First-principles data

When Sr$_{10}$CoFe$_{4}$Mo$_{5}$O$_{30}$ (space group P1) is calculated with r2SCAN+U, the energy above hull is 11 meV/atom and the density is 5.64 g/cm³.
When Mg$_{3}$PdO$_{2}$(BO$_{3}$)$_{2}$ (space group C2/m) is calculated with r²SCAN, the energy above hull is 0.0 meV/atom, the cohesive energy is 5.58 eV/atom and the density is 4.04 g/cm³.
When La3Ga5SiO14 (space group P3) is calculated with r²SCAN, the energy above hull is 1 meV/atom, the cohesive energy is 5.87 eV/atom and the density is 5.73 g/cm³. Experiment gives La3Ga5SiO14 (langasite, P321) a density of 5724 kg/m³ (single crystal).
When CsK$_{2}$TiF$_{6}$ (space group P2$_{1}$/c) is calculated with r2SCAN+U, the energy above hull is 47 meV/atom and the density is 3.30 g/cm³.
We ran r²SCAN on KTcF$_{6}$ (space group P312) and found that its energy above hull is 22 meV/atom, its cohesive energy is 4.13 eV/atom and its density is 2.80 g/cm³.
We ran r²SCAN on NaBe$_{2}$GaCl$_{6}$ (space group C2/c) and found that its energy above hull is 63 meV/atom, its cohesive energy is 3.47 eV/atom and its density is 2.37 g/cm³.
We ran r2SCAN+rVV10 on PdC8O2N2H10I2 (space group P-1) and found that its energy above hull is 296 meV/atom, its cohesive energy is 4.47 eV/atom, its density is 2.75 g/cm³ and its formation energy with spin-orbit coupling is -0.158 eV/atom.
When K$_{3}$TeF (space group Pm$\bar{3}$m) is calculated with r2SCAN+rVV10, the energy above hull is 0.0 meV/atom, the cohesive energy is 3.20 eV/atom, the density is 3.09 g/cm³ and the formation energy with spin-orbit coupling is -1.963 eV/atom.
We ran r²SCAN on RbPO3 (space group Pnma) and found that its energy above hull is 12 meV/atom, its cohesive energy is 4.97 eV/atom and its density is 3.09 g/cm³.
When PbMgMnBr$_{6}$ (space group P$\bar{3}$1c) is calculated with r2SCAN+U+rVV10, the energy above hull is 33 meV/atom, the density is 4.80 g/cm³ and the formation energy with spin-orbit coupling is -1.273 eV/atom.
When triclinic H3BO3 (space group P-1) is calculated with r2SCAN+rVV10, the energy above hull is 0.0 meV/atom, the cohesive energy is 4.76 eV/atom and the density is 1.69 g/cm³. Measurements on it find a cohesive energy of 3057.5 kJ/mol, or 4.527 eV per atom (298.15 K, enthalpy of atomisation at 298 K) and a density of 1.49 g/cm³ (sassolite, given as specific gravity).
When C$_{4}$H$_{8}$N$_{2}$O$_{3}$ (space group P2$_{1}$/c) is calculated with r2SCAN+rVV10, the energy above hull is 118 meV/atom, the cohesive energy is 4.53 eV/atom and the density is 1.61 g/cm³.
When Ca$_{2}$Fe$_{2}$O$_{5}$ (space group Ima2) is calculated with r2SCAN+U, the energy above hull is 0.0 meV/atom and the density is 4.04 g/cm³. Experimentally, Ca2Fe2O5 (Pnma) has a density of 4.01 g/cm³.
We ran r²SCAN on CdHfSiO$_{5}$ (space group C2/c) and found that its energy above hull is 37 meV/atom, its cohesive energy is 6.16 eV/atom, its density is 6.53 g/cm³ and its formation energy with spin-orbit coupling is -2.874 eV/atom.
When Ba$_{3}$La$_{2}$UAs$_{6}$ (space group C2/m) is calculated with r2SCAN+rVV10, the energy above hull is 41 meV/atom, the cohesive energy is 4.71 eV/atom, the density is 6.08 g/cm³ and the formation energy with spin-orbit coupling is -1.441 eV/atom.
When YZr4O9 (space group P1) is calculated with r²SCAN, the energy above hull is 83 meV/atom, the cohesive energy is 7.39 eV/atom and the density is 5.77 g/cm³.
We ran r²SCAN on Na$_{4}$BiNp$_{3}$S$_{8}$ (space group R$\bar{3}$m) and found that its energy above hull is 4 meV/atom, its cohesive energy is 4.38 eV/atom, its density is 5.46 g/cm³ and its formation energy with spin-orbit coupling is -1.611 eV/atom.
We ran r2SCAN+rVV10 on LiUI$_{4}$ (space group C2/m) and found that its energy above hull is 50 meV/atom, its cohesive energy is 3.48 eV/atom, its density is 5.35 g/cm³ and its formation energy with spin-orbit coupling is -1.200 eV/atom.
We ran r2SCAN+U on Tl$_{2}$NiHfO$_{6}$ (space group R3) and found that its energy above hull is 79 meV/atom, its density is 9.84 g/cm³ and its formation energy with spin-orbit coupling is -1.755 eV/atom.
When CaTi$_{4}$(AsO$_{4}$)$_{6}$ (space group R$\bar{3}$) is calculated with r²SCAN, the energy above hull is 0.0 meV/atom, the cohesive energy is 5.19 eV/atom and the density is 3.64 g/cm³.
We ran r²SCAN on Li7PaO6 (space group P1) and found that its energy above hull is 0.0 meV/atom, its cohesive energy is 4.97 eV/atom, its density is 4.40 g/cm³ and its formation energy with spin-orbit coupling is -2.520 eV/atom.
We ran r2SCAN+rVV10 on CsBiZn$_{2}$Cl$_{8}$ (space group R$\bar{3}$) and found that its energy above hull is 21 meV/atom, its cohesive energy is 2.96 eV/atom, its density is 3.82 g/cm³ and its formation energy with spin-orbit coupling is -1.493 eV/atom.
We ran r²SCAN on SrAl$_{12}$O$_{19}$ (space group P6$_{3}$mc) and found that its energy above hull is 0.0 meV/atom, its cohesive energy is 6.41 eV/atom and its density is 4.02 g/cm³.
We ran r²SCAN on AcRhTcO$_{6}$ (space group P312) and found that its energy above hull is 43 meV/atom, its cohesive energy is 5.59 eV/atom, its density is 6.93 g/cm³ and its formation energy with spin-orbit coupling is -2.008 eV/atom.